{"compound": "In₃AlGaP₅ (indium aluminum gallium phosphide)", "space_group": "Cm, #8", "method": "MACE-MPA-0 (machine-learned potential)", "unit cell volume (20 atoms) [Å³]": 484.2, "volume per atom [Å³]": 24.21}
{"compound": "intermetallic Mg₂NiPd", "space_group": "Fm3̄m, #225", "method": "DFT (LDA)", "unit cell volume [Å³]": 225.1, "number of formula units Z": 4}
{"compound": "intermetallic K₂MgAu₉", "space_group": "P6̄m2, #187", "method": "DFT-r2SCAN", "unit cell volume [Å³]": 257.2, "number of atoms in the cell": 12}
{"compound": "intermetallic LaMg₃", "space_group": "P6₃/mmc, #194", "method": "optB88-vdW", "unit cell volume [Å³]": 217.5, "number of atoms in the cell": 8}
{"compound": "PbPtBr₆ (lead platinum bromide)", "space_group": "P4₂/m, #84", "method": "r²SCAN+rVV10", "unit cell volume [Å³]": 481.3, "number of atoms in the cell": 16, "volume per atom [Å³]": 30.08}
{"compound": "La₂Fe₂SiGe₃", "space_group": "Cm, #8", "method": "DFT-r2SCAN", "unit cell volume (32 atoms) [Å³]": 604.6}
{"compound": "Ba2YTaO6", "space_group": "Fm-3m", "method": "DFT-PBE", "unit cell volume (40 atoms) [Å³]": 617.7}
{"compound": "SrSc₂TiO₆ (strontium scandium titanium oxide)", "space_group": "R32, #155", "method": "MACE-MPA-0 (machine-learned potential)", "unit cell volume (hexagonal axes) [Å³]": 388.7, "number of atoms in the cell": 30}
{"compound": "orthorhombic perovskite cadmium hafnate", "method": "DFT-r2SCAN", "unit cell volume (Z = 4) [Å³]": 248.8}
{"compound": "Tl₄SbAsBi₂", "space_group": "I4̄, #82", "method": "N12", "unit cell volume (16 atoms) [Å³]": 605.2}
{"compound": "intermetallic Sc₅Mg₂Ni₂Cu", "space_group": "P4/mbm, #127", "method": "DFT-r2SCAN", "unit cell volume [Å³]": 389.4, "number of atoms in the cell": 20}
{"compound": "ω-elemental tantalum", "space_group": "P6/mmm, #191", "method": "DFT-PBE", "unit cell volume [Å³]": 55.91, "number of atoms in the cell": 3, "volume per atom [Å³]": 18.64}
{"compound": "AuH (gold hydride)", "space_group": "P6₃mc, #186", "method": "PBEsol+D3(BJ)", "unit cell volume (4 atoms) [Å³]": 42.99, "volume per atom [Å³]": 10.75}
{"compound": "Re₂MoTe₆ (rhenium molybdenum telluride)", "space_group": "C2/m, #12", "method": "rev-vdW-DF2", "unit cell volume (18 atoms) [Å³]": 445.5}
{"compound": "spinel dicobalt titanate", "space_group": "Fd3̄m, #227", "method": "DFT-PBEsol", "unit cell volume [Å³]": 573.2, "number of atoms in the cell": 56}
{"compound": "rock-salt indium mononitride", "method": "DFT-PBEsol", "unit cell volume (8 atoms) [Å³]": 102.6}
{"compound": "Sc₄As₂S₃", "space_group": "Cm, #8", "method": "r²SCAN+rVV10", "unit cell volume [Å³]": 379.8, "number of formula units Z": 2, "volume per atom [Å³]": 21.10}
{"compound": "MoPt₃Si₂ (molybdenum platinum silicide)", "space_group": "P4/mmm, #123", "method": "SevenNet-l3i5 (machine-learned potential)", "unit cell volume (6 atoms) [Å³]": 88.27}
{"compound": "intermetallic Fe₂Rh₃Al", "space_group": "P3̄m1, #164", "method": "DFT-r2SCAN", "unit cell volume (Z = 1) [Å³]": 80.10}
{"compound": "ZrSnO₄ (zirconium tin oxide)", "space_group": "I4₁/a, #88", "method": "mBEEF", "unit cell volume [Å³]": 276.5, "number of formula units Z": 4}
{"compound": "Sr₂PtH₄ (strontium platinum hydride)", "space_group": "I4/mmm, #139", "method": "rSCAN", "unit cell volume [Å³]": 205.3, "number of formula units Z": 2, "volume per atom [Å³]": 14.66}
{"compound": "ZnPb₂S₂Se", "space_group": "C2, #5", "method": "PET-OMAD-S (machine-learned potential)", "unit cell volume [Å³]": 290.6, "number of atoms in the cell": 12}
{"compound": "tetragonal potassium azide", "method": "DFT-HSE06", "unit cell volume (16 atoms) [Å³]": 272.3, "volume per atom [Å³]": 17.02}
{"compound": "SnGe (tin germanide)", "space_group": "P3̄m1, #164", "method": "SevenNet-0 (machine-learned potential)", "unit cell volume [Å³]": 120.4, "number of atoms in the cell": 4, "volume per atom [Å³]": 30.10}
{"compound": "intermetallic LaCoAl₆", "space_group": "P4/mmm, #123", "method": "DFT-r2SCAN", "unit cell volume [Å³]": 147.7, "number of atoms in the cell": 8}
{"compound": "NbZrGe₂As₂", "space_group": "P4mm, #99", "method": "WC", "unit cell volume [Å³]": 105.5, "number of atoms in the cell": 6, "volume per atom [Å³]": 17.58}
{"compound": "YZr₂NbO₈ (yttrium zirconium niobium oxide)", "space_group": "I4̄2m, #121", "method": "DFT-r2SCAN", "unit cell volume [Å³]": 283.4, "number of formula units Z": 2}
{"compound": "CoGaB (cobalt gallium boride)", "space_group": "I4/mmm, #139", "method": "DFT-r2SCAN", "unit cell volume (Z = 4) [Å³]": 125.4}
{"compound": "Sr₂LaCu₄O₈ (strontium lanthanum copper oxide)", "space_group": "Cmmm, #65", "method": "DFT-r2SCAN", "unit cell volume (30 atoms) [Å³]": 395.4, "volume per atom [Å³]": 13.18}
{"compound": "Tb2FeCo2", "space_group": "Cmce", "method": "DFT-r2SCAN", "unit cell volume [Å³]": 359.4, "number of formula units Z": 4, "volume per atom [Å³]": 17.97}
{"compound": "lithium metaborate", "space_group": "I4̄2d, #122", "method": "PET-MAD-S 1.6 (machine-learned potential)", "unit cell volume (16 atoms) [Å³]": 114.0}
{"compound": "KWO₂N", "space_group": "Pmc2₁, #26", "method": "r²SCAN+rVV10", "unit cell volume (10 atoms) [Å³]": 129.3}